Computed values

[r²SCAN] ilmenite-type zinc metagermanate, at 600 kelvin: frequency below which heat is carried (50%) = 75 cm-1, frequency below which heat is carried (90%) = 249 cm-1
[r²SCAN] rock-salt scandium monoselenide [Fm-3m, No. 225], at 600 kelvin: frequency below which heat is carried (50%) = 83 cm-1, frequency below which heat is carried (90%) = 194 cm-1
[r²SCAN] FeN [F-43m], at 600 K (remark: These force constants put the top of the spectrum at 581 cm⁻¹, where frozen waves give 616, so the fit is doubtful): frequency below which heat is carried (50%) = 86 cm-1, frequency below which heat is carried (90%) = 181 cm-1
[r2SCAN+U+rVV10] orthorhombic trivanadium heptaoxide [Pmmn, No. 59], at 600 kelvin: frequency below which heat is carried (50%) = 82 cm-1, frequency below which heat is carried (90%) = 442 cm-1